DFT results

r2SCAN predicts that TiNbMo4 [Cmmm] has a ΔE_hull of 0.0 meV atom⁻¹, an E_coh per atom of 5.75 eV/atom, a D(E_F) of 0.54 per eV per atom, an unrenormalized Sommerfeld coefficient γ_0 of 7.68 mJ/(mol K²) and a density ρ of 9.07 g/cm3.
r2SCAN gives ordered HfGa0.75Al0.25 [Pmm2] a ΔE_hull of 22 meV atom⁻¹, an E_coh per atom of 5.24 eV/atom, a D(E_F) of 0.48 per eV per atom, an unrenormalized Sommerfeld coefficient γ_0 of 2.26 mJ/(mol K²), a density ρ of 10.58 g/cm3 and a ΔH_f (incl. SOC) of -0.550 eV/atom.
r2SCAN gives Ca3Ga3Ge2 [Cmcm] a ΔE_hull of 52 meV atom⁻¹, an E_coh per atom of 3.42 eV/atom, a D(E_F) of 0.29 per eV per atom, an unrenormalized Sommerfeld coefficient γ_0 of 5.52 mJ/(mol K²) and a density ρ of 4.23 g/cm3.
r2SCAN predicts that Ba2Zn3InAl4 [P-4m2] has a ΔE_hull of 46 meV atom⁻¹, an E_coh per atom of 2.81 eV/atom, a D(E_F) of 0.38 per eV per atom, an unrenormalized Sommerfeld coefficient γ_0 of 8.9 mJ/(mol K²) and a density ρ of 4.94 g/cm3.
r2SCAN+rVV10 gives Sn6Te3Se2S [C2/m] a ΔE_hull of 42 meV atom⁻¹, an E_coh per atom of 3.41 eV/atom, a D(E_F) of 0.004 per eV per atom, an unrenormalized Sommerfeld coefficient γ_0 of 0.1 mJ/(mol K²), a density ρ of 6.20 g/cm3 and a ΔH_f (incl. SOC) of -0.334 eV/atom.
r2SCAN gives Cu9ZnAl2 [P4/mmm] a ΔE_hull of 7 meV atom⁻¹, an E_coh per atom of 3.79 eV/atom, a D(E_F) of 0.31 per eV per atom, an unrenormalized Sommerfeld coefficient γ_0 of 8.8 mJ/(mol K²) and a density ρ of 7.96 g/cm3.
r2SCAN predicts that SrAu2Ga [Pnma] has a ΔE_hull of 30 meV atom⁻¹, an E_coh per atom of 3.54 eV/atom, a D(E_F) of 0.23 per eV per atom, an unrenormalized Sommerfeld coefficient γ_0 of 2.20 mJ/(mol K²), a density ρ of 10.33 g/cm3 and a ΔH_f (incl. SOC) of -0.675 eV/atom.
r2SCAN gives V2Zn2Ga [Cmcm] a ΔE_hull of 53 meV atom⁻¹, an E_coh per atom of 3.17 eV/atom, a D(E_F) of 0.38 per eV per atom, an unrenormalized Sommerfeld coefficient γ_0 of 4.50 mJ/(mol K²) and a density ρ of 7.10 g/cm3.
r2SCAN+U+rVV10 gives Cs2CoBr4Cl2 [Immm] a ΔE_hull of 126 meV atom⁻¹, a D(E_F) of 0.32 per eV per atom, an unrenormalized Sommerfeld coefficient γ_0 of 6.66 mJ/(mol K²) and a density ρ of 4.34 g/cm3.
r2SCAN predicts that Mg17AuAl11 [Cm] has a ΔE_hull of 5 meV atom⁻¹, an E_coh per atom of 2.55 eV/atom, a D(E_F) of 0.32 per eV per atom, an unrenormalized Sommerfeld coefficient γ_0 of 22.0 mJ/(mol K²), a density ρ of 2.66 g/cm3 and a ΔH_f (incl. SOC) of -0.072 eV/atom.
r2SCAN+rVV10 gives WMo3Te2Se4S2 [P3m1] a ΔE_hull of 79 meV atom⁻¹, an E_coh per atom of 4.63 eV/atom, a D(E_F) of 0.06 per eV per atom, an unrenormalized Sommerfeld coefficient γ_0 of 1.8 mJ/(mol K²), a density ρ of 7.26 g/cm3 and a ΔH_f (incl. SOC) of -0.595 eV/atom.
r2SCAN predicts that CaPt2GaGe [P4/nmm] has a ΔE_hull of 0.0 meV atom⁻¹, an E_coh per atom of 4.94 eV/atom, a D(E_F) of 0.56 per eV per atom, an unrenormalized Sommerfeld coefficient γ_0 of 6.60 mJ/(mol K²), a density ρ of 10.21 g/cm3 and a ΔH_f (incl. SOC) of -0.883 eV/atom.
r2SCAN predicts that NaCaTlPb [F-43m] has a ΔE_hull of 0.0 meV atom⁻¹, an E_coh per atom of 2.44 eV/atom, a D(E_F) of 0.016 per eV per atom, an unrenormalized Sommerfeld coefficient γ_0 of 0.16 mJ/(mol K²), a density ρ of 6.95 g/cm3 and a ΔH_f (incl. SOC) of -0.454 eV/atom.
r2SCAN gives Ba2PdRhO6 [C2/m] a ΔE_hull of 51 meV atom⁻¹, an E_coh per atom of 4.78 eV/atom, a D(E_F) of 0.42 per eV per atom, an unrenormalized Sommerfeld coefficient γ_0 of 9.9 mJ/(mol K²) and a density ρ of 6.97 g/cm3.
r2SCAN predicts that VFeAs2 [Pmn21] has a ΔE_hull of 26 meV atom⁻¹, an E_coh per atom of 4.12 eV/atom, a D(E_F) of 0.25 per eV per atom, an unrenormalized Sommerfeld coefficient γ_0 of 2.32 mJ/(mol K²) and a density ρ of 7.15 g/cm3.
r2SCAN predicts that Y2Sc6Zr [P-62m] has a ΔE_hull of 80 meV atom⁻¹, an E_coh per atom of 4.16 eV/atom, a D(E_F) of 1.20 per eV per atom, an unrenormalized Sommerfeld coefficient γ_0 of 25.56 mJ/(mol K²) and a density ρ of 3.78 g/cm3.